At the r²SCAN level, tetragonal Mg-V-Ru compound MgVRu2 (P4/mmm, No. 123) shows a bulk modulus of 180 GPa.
According to PET-MAD-S 1.6 (machine-learned potential), Cu2HgSiSeTe3 (Cc) has a bulk modulus of 48 GPa.
At the PET-OMat-S (machine-learned potential) level, Ni2CuAl4 (R3m) shows a bulk modulus of 118 GPa.
According to GGA-PBEsol, tetragonal Ti-W compound Ti3W5 (I-4m2, No. 119) has a bulk modulus of 235 GPa.
At the r2SCAN+rVV10 level, NaZn(OH)3·3H2O (P-1) shows a bulk modulus of 31 GPa.
According to rigid-ion Morse (force field), Sn3SiO8 (Immm) has a bulk modulus of 226 GPa.
At the SevenNet-0 (machine-learned potential) level, tetragonal Co3AuN (cobalt gold nitride) (P-4m2, No. 115) (remark: not the ground state) shows a bulk modulus of 142 GPa.
According to r²SCAN, ZrCuZn5 (P4/mmm) has a bulk modulus of 104 GPa.
At the PET-OMat-S (machine-learned potential) level, tetragonal Ru-Co-Ni-Al compound Ru3CoNiAl5 (P4mm, No. 99) shows a bulk modulus of 178 GPa.
At the r2SCAN+rVV10 level, monoclinic TlCu(SO4)(OH) (P2_1/m, No. 11) shows a bulk modulus of 45 GPa.
At the GGA-PBEsol level, trigonal Ag3Te2 (silver telluride) (P-3m1, No. 164) shows a bulk modulus of 68 GPa.
At the r²SCAN level, monoclinic Na3Sb3O6(AsO4)2 (P2_1/c, No. 14) shows a bulk modulus of 94 GPa.